Q: What does r²SCAN give for GaRhTa in #62?
A: The cell volume V (12 atoms) is 189.1 Å³.

Q: What does r²SCAN+rVV10 give for Na4O5N2 in #69?
A: The cell volume V (44 atoms) is 593.6 Å³.